Computed values

Q: What does PBEsol give for the (110) Ni₃AgAl₄ surface (P4/mmm) (8.1-Å-thick slab) (remark: doubtful)?
A: The density of states within about 0.2 eV of the Fermi level is 0.504 states/eV per atom.

Task: estimate the PBEsol result for the (100) surface of Zr2WGe2 (P4/mbm) (13.6 Å film).
Answer: density of states within about 0.2 eV of the Fermi level 0.662 states/eV per atom

Q: What does PBEsol give for Mn₄CoAl₅ (P4/mmm)?
A: The density of states within about 0.2 eV of the Fermi level is 0.470 states/eV per atom, the spin polarisation near the Fermi level is -27.81 % and the largest spin moment on one atom is 2.231 μB.

Task: estimate the mBEEF result for W₅Mo₄ (I4/mmm).
Answer: density of states within about 0.2 eV of the Fermi level 0.484 states/eV per atom

Task: estimate the WC result for Fe₄Co₄PtNi (Amm2).
Answer: density of states within about 0.2 eV of the Fermi level 1.128 states/eV per atom, spin polarisation near the Fermi level -31.09 % and largest spin moment on one atom 2.639 μB

Q: What does PBEsol give for HfNbCSn (P-6m2)?
A: The density of states within about 0.2 eV of the Fermi level is 0.564 states/eV per atom.

Task: estimate the r2SCAN result for UAsS (P4/nmm).
Answer: density of states within about 0.2 eV of the Fermi level 0.615 states/eV per atom, spin polarisation near the Fermi level 72.80 % and largest spin moment on one atom 2.550 μB
As measured, it has an ordered moment of 1.2 μB (ZrSiS type, for U).

Q: What does optB88-vdW give for PdInAgCu (P4mm) (on the lattice of PdAuAgCu)?
A: The density of states within about 0.2 eV of the Fermi level is 0.349 states/eV per atom.